Calculated properties

compound; space group; case; method; remark; result
cubic Laves phase TiCo₂; -; -; PBEsol+DMFT; -; "largest paramagnetic-state d-shell local moment at long times 0.239 μB; max. instantaneous d moment 1.633 μB; ratio of the quasiparticle effective mass to the band mass 1.401"
amorphous ZrO2; -; Sc on Zr's site, mean over sites; HSE06; "this method missed its lab check; a learned potential made the glass"; "vertical (Franck–Condon) 0 → -1 transition level above the VBM 2.64 eV; E_CBM − ε_vert(0→-1) 2.58 eV"
Cr₇Ge; I4/mmm, #139; -; PET-OMat-S (machine-learned potential); -; bulk elastic modulus 138 GPa
P63mc AlN(0001)A on Fm-3m HfO2(111); -; -; r2SCAN+rVV10; -; d_min (film–substrate) 1.81 Å
Tl₃PuF₇; Cm, #8; -; r2SCAN+U; -; "convex hull distance ΔE_hull 9 meV per atom; mass per unit volume 7.41 g/cm^3"
F-43m CdSe(110) on Pnma BaCl2(100); -; -; r2SCAN+rVV10; -; "ideal work of separation 0.44 J/m2; d_min (film–substrate) 2.61 Å; interface dipole potential 0.50 eV"
MoCrNiRh; Pmmm, #47; -; r2SCAN+SOC; -; "Ni orbital magnetic moment (spin quantization axis along b) 0.019 μB; Rh orbital magnetic moment (spin quantization axis along b) 0.008 μB"
BaSr2AlO4F; I4/mcm; at 600 K; r2SCAN; -; "cubic anharmonic force as a percentage of the harmonic force at classical thermal displacements 22; Γ_4ph as a percentage of Γ_total for heat-carrying phonons 18; percentage contribution of tunneling to thermal conductivity 23"
Y2RhIr3Si4; P-4m2; -; r2SCAN; -; "real part of the dielectric function at 633 nm -2.6; dielectric loss factor ε″ at 633 nm wavelength 16"
Hf6Ga2C; P4/mmm; -; PBEsol; without LO-TO splitting; highest Γ-point phonon frequency 644 cm⁻¹
Gd₄BiSbO₄; P4/mmm, #123; superlattice period 1 + 1; HSE06; -; average volume per atom 20.6 Å³/atom
Ca₃Ga₂N₄; C2/c, #15; Si on the Ga site (Si_Ga); r2SCAN with HSE06 band edges; -; "transition level (+/-) above Ev 3.04 eV; transition level (+/-) below Ec 0.14 eV"
(Ti₀.₂₃₈Mg₀.₇₆₂)₂Rh; I4/mmm, #139; randomly substituted solid solution; r2SCAN; -; "energy of mixing 36.3 meV per atom; ΔH_mix/[x(1 − x)] 0.300 eV per shared site; mass per unit volume 5.40 g/cm^3; volume in excess of the Vegard's law prediction 1.3 %"
ErCo₁₂B₆; R3̄m, #166; -; r2SCAN; -; "average partial charge on erbium by Bader partitioning 1.79 e; average partial charge on cobalt by Bader partitioning 0.04 e; average partial charge on boron by Bader partitioning -0.37 e"
AgCd₂InS₄; I4̄2m, #121; valence-band holes; HSE06+SOC; -; (PF/τ)_max (300 K, abs(S) ≥ 100 μV/K) 14 ×10¹⁰ W/(m K² s)
CdZn₄O₅; R3m, #160; +3% (0001) biaxial strain; PBEsol; -; "E_strained − E_unstrained 13.54 meV per atom; avg. in-plane stress (+ = tension) 5.663 GPa"
Cs2LiSbCl6; Fm-3m; -; HSE06; -; bulk elastic modulus 20 GPa
Sb₂AsSe₂; C2/m, #12; -; r2SCAN+SOC; The undoped crystal's own electrons and holes change the coefficient by 10 μV/K or more up to 10¹⁹ per cm³ at 300 K, up to 10¹⁹ at 600 K and up to 10²⁰ at 900 K, and the second set's often at heavier doping and lower temperature too. Those values, of which some even have their sign reversed, hang on the gap, and on giving electrons and holes the same relaxation time. r2SCAN usually makes a gap too narrow. HSE06 gives these bands a gap of 0.29 eV; "thermoelectric power of the undoped crystal at room temperature -132 μV K⁻¹; thermoelectric power of the undoped crystal at 600 K -94 μV K⁻¹; thermoelectric power of the undoped crystal at 900 K -79 μV K⁻¹"
glassy Al₀.₅Ta₀.₃Si₀.₂O₁.₉; -; -; a learned potential; -; "ρ_mass 4.326 g/cm^3; total atomic number density 72.812 atoms/nm³; coordination number averaged over all cations 4.592"
CsTl₂CrCl₆; P2₁/c, #14; -; r2SCAN+U+rVV10; -; "centre of gravity of the occupied Cr 3d states with respect to the top of the valence band -2.46 eV; occupation n_3p per Cl atom 5.5; centre of gravity of the occupied Cl 3p states with respect to the top of the valence band -2.17 eV"
SrCrF₄; I4/mcm, #140; O on the F site (O_F), 1 in every 16 substituted; PBEsol; -; "total magnetic moment per cell 15 μB; largest single-site spin moment (m_max) 3.151 μB"
MgPd₂Sn₂; Pmmn, #59; -; r2SCAN; -; ρλ figure of merit along the worst transport axis 29.3 ×10⁻¹⁶ Ω m²
LaY2PdPt2Sn3; Amm2; -; r2SCAN; -; "occupation n_5p per Sn atom 2.8; Sn 5p-band center vs. EF (occupied states) -3.00 eV"
Y₂CuAl₈; P4/mmm, #123; -; r2SCAN; -; "real part of the dielectric function at 633 nm 6.3; dielectric loss factor ε″ at 633 nm wavelength 26"